Computed values

Mg4PdAu3 [R-3m]; DFT-r2SCAN; elastic modulus c11 161 GPa; elastic modulus c12 70.6 GPa; elastic modulus c13 56.4 GPa; elastic modulus c33 169 GPa; elastic modulus c44 33.0 GPa; elastic modulus c14 -19.3 GPa
monoclinic Ca2YNbO6 [C2/m, no. 12]; DFT-r2SCAN; elastic modulus c44 96.5 GPa; elastic modulus c55 83.1 GPa; elastic modulus c66 47.0 GPa; elastic modulus c15 3.9 GPa; elastic modulus c25 -13.8 GPa; elastic modulus c35 -23.6 GPa